Simulation summary

Compound, Space group, System, Theory, Remark, Result
orthorhombic Cs2RuO4, Pnma, -, HSE06 hybrid DFT, -, calculated band gap 2.70 eV
(110)-oriented tetragonal Ir4Ni5 surface, I4/mmm, thickness t = 11.0 Å, HSE03, -, calculated band gap 0.00 eV
cubic HfScZn2, Fm-3m, -, DFT (PBEsol), -, E_form -0.27 eV/atom
Ba3Rh4In4, I-43m, -, r2SCAN meta-GGA, -, unscreened Drude plasma frequency ħω_p 2.72 eV; position of the lowest plasmon resonance 9.98 eV; Q_LSP (−ε′/ε″) at 633 nm 0.19; percentage of solar radiation absorbed by an opaque slab 46 %; daylight transmission at 10 nm thickness 35 %; average imaginary part of the interband relative permittivity (800–2500 nm) 29
triclinic C16H20NiO10, P-1, -, r²SCAN+rVV10, -, energy above the convex hull 151 meV atom⁻¹; atomisation energy per atom 4.86 eV/atom; D_calc 1.81 g/cm3
tetragonal Hf4AlAs, I422, -, PBEsol + SOC, -, electron–phonon coupling constant λ 0.22; percentage of the electron-phonon coupling constant λ from the three lowest branches 23 %; T_c 0.00 K; anisotropic superconducting transition temperature 0.00 K; phonon-enhanced Sommerfeld coefficient 5.8 mJ/(K² mol of formula units); DOS at E_F summed over both spin channels 0.34 per eV per atom
triclinic Cs2KLa3Te3Se3, P1, -, PET-MAD-S 1.6 (machine-learned potential), -, E_form -1.95 eV/atom
Tl3AsBr6, P21/c, -, r²SCAN+rVV10, -, mean atomic volume 32.6 Å³/atom
K4Sm3NpS8, R-3m, -, r²SCAN+rVV10, -, Np site magnetic moment without 4f moments 3.62 Bohr magnetons
orthorhombic ordered PtSn0.5Ge0.5, Pmmn, -, r2SCAN meta-GGA, "metallic, and in good metals electrons carry most of the heat", ratio of bulk modulus to shear modulus 3.21; v_l 4.10 km s⁻¹; sound velocity v_T (shear mode) 1.92 km s⁻¹; average acoustic velocity 2.17 km s⁻¹; Debye temperature θ_D 243 K; amorphous limit of the lattice thermal conductivity 0.63 W/m·K
rhombohedral ordered Nb3In0.5Ga0.5, R-3, -, r2SCAN meta-GGA, -, reflectance at a wavelength of 450 nm 55 %; reflectance at a wavelength of 550 nm 57 %; reflectance at a wavelength of 633 nm 60 %; reflectance at a wavelength of 650 nm 60 %
"CuGaSe2(110) [I-42d] deposited on InGaP2(112) [P-4m2] [zincblende (110)], lattice match 2", -, -, r²SCAN+rVV10 with dielectric-dependent hybrid r²SCAN band edges, not checked against measurements, valence band offset ΔE_v (positive if lower in InGaP2) 0.23 eV; conduction band offset ΔE_c (positive if lower in InGaP2) -0.35 eV
rhombohedral Hf3N4, R-3m, -, r2SCAN meta-GGA, -, highest longitudinal-optic (LO) polar mode frequency 785 cm⁻¹
tetragonal La4Mg, I4/mmm, -, r2SCAN meta-GGA, -, ε_2^inter(3 eV) 9.0; ε_2^inter(5 eV) 3.1
(101)-oriented orthorhombic VB4 surface, Immm, -, r2SCAN meta-GGA, -, work function 4.66 eV
tetragonal La4Co3Ga16, P4/mmm, -, r2SCAN meta-GGA, -, unscreened Drude plasma frequency ħω_p 2.46 eV; minimum Drude plasma frequency over polarization directions 1.46 eV; position of the lowest plasmon resonance 14.15 eV; percentage of solar radiation absorbed by an opaque slab 39 %; daylight transmission at 10 nm thickness 14 %; bandwidth of hyperbolic dispersion 0.00 eV
rhombohedral KTl2BiCl6, R3, -, r²SCAN+rVV10, -, electric field gradient V_zz at K 1.39 ×10²¹ V/m²; K-site field-gradient asymmetry parameter 0.00; K quadrupolar coupling constant C_Q (absolute value) 2.03 MHz; highest K NQR frequency 1.01 MHz; electric field gradient V_zz at Bi 0.92 ×10²¹ V/m²; Bi-site field-gradient asymmetry parameter 0.00
trigonal MgZn2N2, P-3m1, -, r²SCAN + SOC, "The undoped crystal's own electrons and holes change the coefficient by 10 μV/K or more up to 10¹⁸ per cm³ at 600 K and up to 10¹⁹ at 900 K, and the second set's often at heavier doping and lower temperature too. Those values, of which some even have their sign reversed, hang on the gap, and on giving electrons and holes the same relaxation time. r2SCAN usually makes a gap too narrow. HSE06 gives these bands a gap of 1.45 eV", "Seebeck coefficient S (undoped, DOS scattering, 600 K) -536 μV/K; Seebeck coefficient S (undoped, DOS scattering, 900 K) -344 μV/K"
tetragonal Cs2NiBr5, I4mm, -, r²SCAN+U+rVV10, -, E_form -1.23 eV/atom
orthorhombic Y3BiO7, Cmcm, holes, HSE06 + SOC, -, peak thermoelectric power factor per relaxation time at 300 K 7.2 ×10¹⁰ W/(m K² s); peak thermoelectric power factor per relaxation time at 600 K 16 ×10¹⁰ W/(m K² s); peak thermoelectric power factor per relaxation time at 900 K 20 ×10¹⁰ W/(m K² s)
tetragonal ordered Zr2.5Ti0.5Pd5, I4mm, -, PET-OMat-S (machine-learned potential), -, incompressibility 143 GPa
rhombohedral Bi2GeSe4, R3m, -, HSE06 + SOC, -, undoped a-axis Seebeck coefficient at 300 K 35 μV/K; undoped a-axis Seebeck coefficient at 600 K 8 μV/K; undoped a-axis Seebeck coefficient at 900 K -14 μV/K; intrinsic c-axis thermopower at 300 K 153 μV/K; intrinsic c-axis thermopower at 600 K 147 μV/K; intrinsic c-axis thermopower at 900 K 111 μV/K
rhombohedral Zr2AuAl3, R-3m, -, HSE06 hybrid DFT, -, mean atomic volume 17.6 Å³/atom
(211)-oriented A15 Mo3Ga surface, -, "outermost layer Mo, subsurface MoGa", r2SCAN meta-GGA, -, work function 4.23 eV
MgO, Fm-3m, Li on Mg's site next to Na on Mg's site, PBE0, -, "binding energy of the complex (Li(Mg)[0] + Na(Mg)[0] -> (Li(Mg)–Na(Mg))[0], positive means attraction) 0.53 eV; binding energy of the complex (Li(Mg)[0] + Na(Mg)[-] -> (Li(Mg)–Na(Mg))[-], positive means attraction) 0.20 eV; binding energy of the complex (Li(Mg)[-] + Na(Mg)[-] -> (Li(Mg)–Na(Mg))[2-], positive means attraction) -0.46 eV"
triclinic C14H32Gd2O28, P-1, -, r²SCAN+rVV10, -, average spin moment per Gd atom including induced moments 7 Bohr magnetons
rhombohedral AgTaWO6, R3, -, r2SCAN meta-GGA, -, electron band mass 0.90 m0
cubic ZnSe, -, substitutional N on the Se site, HSE06 hybrid DFT, shallow levels aren't counted, only stable charge state -1 e
Ge0.136Cd0.864Se, P63mc, random alloy, HSE06 hybrid DFT, -, calculated band gap 1.24 eV
monoclinic Ag3(AsF6)Br2, C2/m, -, r²SCAN shifted to the HSE06 gap, -, "RI at 589 nm (vibration direction 31° from a) 1.77; n (E ∥ b, λ = 589 nm) 1.81; RI at 589 nm (33° from the c axis) 1.87"
orthorhombic BiSCl, Pnma, -, r²SCAN+rVV10, -, energy separation between the two highest valence bands 0.00 eV
orthorhombic La2AgGaTe5, Cmc21, -, r²SCAN+rVV10, -, stiffness matrix element C44 19.0 GPa; stiffness matrix element C55 19.8 GPa; stiffness matrix element C66 21.8 GPa